Simulation summary

Crystal	Space group	Functional	Result
Zr6RhGa	R-3	r2SCAN meta-GGA	cell volume V (hexagonal axes) 490.6 Å³; number of atoms in the cell 24
tetragonal ordered InP₀.₄Sb₀.₆	I-4m2	PET-MAD-S 1.6 (machine-learned potential)	cell volume V 619.8 Å³; number of atoms in the cell 20
monoclinic AlB₄N₃P₂	Cm	DFT-LDA	cell volume (20 atoms) 170.2 Å³; volume per atom 8.509 Å³
GeSiO4	I41md	DFT (PBEsol)	unit cell volume 207.2 Å³; number of formula units Z 4